Calculated properties

At the rev-vdW-DF2 level, SbAs3Se6 [P21/m] shows a direction-averaged hole mass m_h (harmonic mean) of 0.512 mₑ.

At the r²SCAN level, NaLiGeTeO6 [R3] ((0001) biaxial strain, ε = +1%) (remark: doubtful) shows a direction-averaged hole mass m_h (harmonic mean) of 4.509 mₑ.

According to mTASK, Ga3BP4 [I-42m] (I-42m-type ordering) has a direction-averaged hole mass m_h (harmonic mean) of 0.263 mₑ.

At the r²SCAN level, NaAg3TiS4 [P-43m] shows a direction-averaged hole mass m_h (harmonic mean) of 0.714 mₑ.

At the r²SCAN-L level, PbCd2SSe2 [P3m1] shows a direction-averaged hole mass m_h (harmonic mean) of 0.489 mₑ.

At the GGA-PBEsol level, K2PbSTe [P21/m] shows a direction-averaged hole mass m_h (harmonic mean) of 0.605 mₑ, a shear modulus (VRH average) of 6.90 GPa, an isotropic Young's modulus in the Voigt–Reuss–Hill (VRH) scheme of 17.83 GPa, a highest Gamma-point phonon wavenumber of the calculated cell of 284.9 1/cm, a Voigt-Reuss-Hill Poisson ratio ν_VRH of 0.292 and a longitudinal acoustic velocity (polycrystalline average) of 2.455 km s⁻¹.

At the GGA-PBEsol level, Pb2Zn2Se3Te [P3m1] shows a direction-averaged hole mass m_h (harmonic mean) of 0.436 mₑ.

At the GGA-PBEsol level, CuFe2IO6 [R3] (remark: doubtful: two programs disagree under PBEsol) shows a direction-averaged hole mass m_h (harmonic mean) of 2.976 mₑ.

At the SCAN+rVV10 level, copper zinc titanium selenide (Cu2ZnTiSe4) [I-42m] shows a direction-averaged hole mass m_h (harmonic mean) of 1.510 mₑ.

At the r²SCAN+D3(BJ)-ATM level, Ga6AlPSb6 [Imm2] shows a direction-averaged hole mass m_h (harmonic mean) of 0.194 mₑ.

According to HSE, Cs2AgCoI5Cl [Cm] (remark: doubtful) has a direction-averaged hole mass m_h (harmonic mean) of 1.631 mₑ.

According to HSE06+D3(BJ), C4H4GaI3N2 [P-1] ((001) biaxial strain, ε = -1.6%) (remark: doubtful) has a direction-averaged hole mass m_h (harmonic mean) of 2.133 mₑ.